Computed values

According to EAM (force field), AgCu7 (space group I4/mmm, No. 139) has a cell volume of 200.8 Å³, a number of formula units Z of 2 and a volume per atom of 12.55 Å³.
According to PET-OMAD-S (machine-learned potential), gallium niobate (space group Pnc2, No. 30) has a cell volume (Z = 2) of 127.6 Å³ and a volume per atom of 10.63 Å³.
At the PET-OMat-S (machine-learned potential) level, PuOs2Ge2 (space group I4/mmm, No. 139) shows a cell volume of 182.0 Å³, a number of formula units Z of 2 and a volume per atom of 18.20 Å³.
According to r²SCAN, La2CuSn6 (space group Amm2, No. 38) has a cell volume of 488.2 Å³, a number of atoms in the cell of 18 and a volume per atom of 27.12 Å³.
According to vdW-DF-cx, Mo2IrSi3 (space group P4/mmm, No. 123) has a cell volume of 82.19 Å³ and a number of formula units Z of 1.
At the r2SCAN+rVV10 level, chalcopyrite cadmium tin arsenide (space group I-42d, No. 122) shows a cell volume of 447.5 Å³ and a number of atoms in the cell of 16.
At the PET-OMat-S (machine-learned potential) level, MgB2CGe (space group Pmn21) shows a cell volume (Z = 2) of 127.4 Å³.
At the r²SCAN level, ZrTa2Zn (space group P4/mmm) shows a cell volume (Z = 2) of 145.7 Å³ and a volume per atom of 18.21 Å³.
According to PET-OMat-S (machine-learned potential), Zr3WO8 (space group P-4m2, No. 115) has a cell volume (Z = 1) of 134.7 Å³ and a volume per atom of 11.23 Å³.
According to r²SCAN, RhRuTaO6 (space group P42nm, No. 102) has a cell volume (Z = 2) of 197.8 Å³ and a volume per atom of 10.99 Å³.
According to vdW-DF3-opt2, In2PbBr6 (space group R3) has a cell volume (hexagonal axes, Z = 3) of 877.9 Å³.
According to GGA-PBEsol, potassium hexafluorotantalate (space group R-3, No. 148) has a cell volume (hexagonal axes) of 566.8 Å³ and a number of atoms in the cell of 24.
At the r²SCAN level, La2Zn17 (space group R-3m, No. 166) shows a cell volume (hexagonal axes, 57 atoms) of 929.7 Å³.
According to PET-OMat-S (machine-learned potential), Ti3MoAl2 (space group P-3m1) has a cell volume of 96.68 Å³ and a number of atoms in the cell of 6.
At the r²SCAN level, Fe2UO6 (space group P21) shows a cell volume of 213.3 Å³ and a number of atoms in the cell of 18.
At the r2SCAN+rVV10 level, KTa(PO4)2 (space group C2/m, No. 12) shows a cell volume (Z = 2) of 346.6 Å³.
At the AM05 level, MgHg2ZnTe4 (space group Pmm2, No. 25) shows a cell volume (8 atoms) of 259.5 Å³.
According to r²SCAN, platinum digermanide (space group Pnnm, No. 58) has a cell volume of 106.9 Å³ and a number of atoms in the cell of 6.
At the r²SCAN level, Mg3AlTe4 (space group P2/m, No. 10) shows a cell volume (16 atoms) of 539.8 Å³.
At the r²SCAN level, RbMoSbO6 (space group Ima2, No. 46) shows a cell volume (Z = 4) of 550.8 Å³.
According to GGA-PBE, SnGeO2 (space group R-3m) has a cell volume (hexagonal axes) of 180.9 Å³ and a number of formula units Z of 3.
At the HSE level, NaTiO(OH)3 (space group R-3) shows a cell volume (hexagonal axes) of 616.7 Å³ and a number of atoms in the cell of 54.
At the r2SCAN+rVV10 level, SnMoSe3Te (space group Pm) shows a cell volume (Z = 1) of 149.8 Å³.
According to r²SCAN, HoAsS (space group Pnma, No. 62) has a cell volume of 244.6 Å³, a number of atoms in the cell of 12 and a volume per atom of 20.38 Å³.